Calculations on RhInSn in F-43m, no. 216 with HSE yield a calculated electronic band gap of 0.00 eV.
Calculations on Y2MgN in P63/mmc with r²SCAN yield a density of states at the Fermi level of 0.40 per eV per atom.
Calculations on Co3IrSb12 in R-3 with r²SCAN yield a Co–Sb nearest-neighbor distance of 2.51 Å and an Ir–Sb nearest-neighbor distance of 2.62 Å.
With PBEsol+D3, we obtain for barium tetrafluorostannate in Amm2, no. 38 an electron effective mass m* of 0.54 mₑ.
With r²SCAN, we obtain for RbAu4In6 in P-6m2, no. 187 a Fermi-level DOS projected onto Au 5d orbitals (per eV per Au atom) of 0.073, a Fermi-level DOS projected onto In 5s orbitals (per eV per In atom) of 0.11 and a Fermi-level DOS projected onto In 5p orbitals (per eV per In atom) of 0.34.
Calculations on La3AsS5Br2 in Cc, no. 9 with r²SCAN+rVV10 shifted to the HSE06 gap yield a direct optical absorption onset E_onset at 1 μm⁻¹ of 3.34 eV, a calculated blueshift of the absorption onset from the bandgap of 0.24 eV, a direct optical absorption onset E_onset at 10 μm⁻¹ of 3.80 eV, a coefficient of direct absorption for 589 nm light of 0.00 per μm and a η_max of an ideal 0.5 μm thick solar cell (direct transitions only) of 1.9 %.
With r²SCAN+rVV10, we obtain for the 237Np Mössbauer spectrum of Ba2NpSnS6 in P21/c a Np Mössbauer shift δ (w.r.t. NpAl2) of -5 mm/s.
Calculations on CuGa2AsTe2 in I-4m2 with r²SCAN + spin-orbit coupling yield a bandgap (r2SCAN, SOC included) of 0.27 eV.